Computed values

With HSE06+D3, we obtain for LaCu2AlTe4 (space group I-42m) a ΔHf of -0.71 eV atom⁻¹.